Calculated properties

crystal & space group & functional & result \\
\hline
tetragonal MnSbO & No. 129 & r²SCAN & mean spins with what they induce (Mn) 4.46 μB \\
triclinic MoAgF6 & No. 2 & r2SCAN+U & mean spins with what they induce (Mo) 1 μB \\
monoclinic C4H6CoO6 & No. 14 & r2SCAN+U+rVV10 & mean spins with what they induce (Co) 3 μB \\
trigonal RuNiTeO6 & No. 163 & r²SCAN & mean spins with what they induce (Ni) 1.89 μB; mean spins with what they induce (Ru) 1.89 μB \\
Cr2RhIr & Pmmm & r²SCAN & mean spins with what they induce (Cr) 2.58 μB \\
Ac6MnSi2S14 & P3 & r2SCAN+rVV10 & mean spins with what they induce (Mn) 5 μB \\
CaYSb & I4/mmm & r²SCAN & mean spins with what they induce (Y) 0.62 μB \\
rhombohedral IrCsF6 & No. 148 & r²SCAN & mean spins with what they induce (Ir) 2 μB \\